Computed values

Task: estimate the hybrid DFT (HSE06) result for tetragonal CoCrTa2 (#123).
Answer: computed band gap 0.00 eV

Q: What does HSE06 + spin-orbit coupling give for positive charge carriers (holes) in orthorhombic perovskite TiBaO3?
A: The peak τ-scaled power factor σS²/τ at room temperature is 25 ×10¹⁰ W/(m K² s), the peak τ-scaled power factor σS²/τ at 600 K is 53 ×10¹⁰ W/(m K² s) and the peak τ-scaled power factor σS²/τ at 900 K is 78 ×10¹⁰ W/(m K² s).

Task: estimate the DFT (r2SCAN) result for hexagonal GaV2C (#194).
Answer: a-axis CTE at room temperature 7.3 ppm/°C, axial thermal expansivity (1/b)(db/dT) at room temperature 7.3 ppm/°C and linear thermal expansion coefficient along the c axis at room temperature 7.8 ppm/°C

Task: estimate the DFT (r2SCAN) result for Y2ZrN3 (P-3m1).
Answer: B0 200 GPa